DFT results

compound; symmetry; method; result
TlInZrSe3; P2_1/m; r2SCAN+rVV10; "electric field gradient (EFG) V_zz at thallium nuclei -1.41 ×10²¹ V/m²; EFG asymmetry (Tl) 0.72; electric field gradient (EFG) V_zz at indium nuclei -7.85 ×10²¹ V/m²; EFG asymmetry (In) 0.12; absolute value of the nuclear quadrupole coupling constant of indium 146 MHz; frequency of the uppermost In NQR line 24.4 MHz"
CsH3PO3F; P2_1/c; r2SCAN+rVV10; "electric field gradient (EFG) V_zz at cesium nuclei -4.86 ×10²¹ V/m²; EFG asymmetry (Cs) 0.92; absolute value of the nuclear quadrupole coupling constant of cesium 0.403 MHz; frequency of the uppermost Cs NQR line 0.078 MHz; electric field gradient (EFG) V_zz at phosphorus nuclei 3.54 ×10²¹ V/m²; EFG asymmetry (P) 0.17"
RbCaScBr6; P-31c; r2SCAN+rVV10; "electric field gradient (EFG) V_zz at bromine nuclei 10.7 ×10²¹ V/m²; EFG asymmetry (Br) 0.69; absolute value of the nuclear quadrupole coupling constant of bromine 79.7 MHz; frequency of the uppermost Br NQR line 42.9 MHz"
NaBrO2; P21/c; DFT (r2SCAN); "electric field gradient (EFG) V_zz at sodium nuclei -0.80 ×10²¹ V/m²; EFG asymmetry (Na) 0.52; absolute value of the nuclear quadrupole coupling constant of sodium 2.01 MHz; frequency of the uppermost Na NQR line 1.05 MHz; electric field gradient (EFG) V_zz at bromine nuclei -100 ×10²¹ V/m²; EFG asymmetry (Br) 0.38"
TlNiTeO6; P42nm; r2SCAN+U; "electric field gradient (EFG) V_zz at thallium nuclei -12.1 ×10²¹ V/m²; EFG asymmetry (Tl) 0.23; electric field gradient (EFG) V_zz at nickel nuclei -4.93 ×10²¹ V/m²; EFG asymmetry (Ni) 0.17; absolute value of the nuclear quadrupole coupling constant of nickel 19.3 MHz; frequency of the uppermost Ni NQR line 9.70 MHz"
Ni5AlP; P4/mmm; DFT (r2SCAN); "electric field gradient (EFG) V_zz at aluminum nuclei -0.38 ×10²¹ V/m²; EFG asymmetry (Al) 0.00; absolute value of the nuclear quadrupole coupling constant of aluminum 1.34 MHz; frequency of the uppermost Al NQR line 0.402 MHz; electric field gradient (EFG) V_zz at phosphorus nuclei 1.70 ×10²¹ V/m²; EFG asymmetry (P) 0.00"
HfPd6Sn; P4/mmm; DFT (r2SCAN); "electric field gradient (EFG) V_zz at hafnium nuclei 1.15 ×10²¹ V/m²; EFG asymmetry (Hf) 0.00; absolute value of the nuclear quadrupole coupling constant of hafnium 93.8 MHz; frequency of the uppermost Hf NQR line 20.1 MHz; electric field gradient (EFG) V_zz at tin nuclei 1.28 ×10²¹ V/m²; EFG asymmetry (Sn) 0.00"
ordered ZrAs0.5P0.5; R3m; DFT (r2SCAN); "electric field gradient (EFG) V_zz at arsenic nuclei 0.10 ×10²¹ V/m²; EFG asymmetry (As) 0.00; absolute value of the nuclear quadrupole coupling constant of arsenic 0.747 MHz; frequency of the uppermost As NQR line 0.373 MHz; electric field gradient (EFG) V_zz at phosphorus nuclei 1.12 ×10²¹ V/m²; EFG asymmetry (P) 0.00"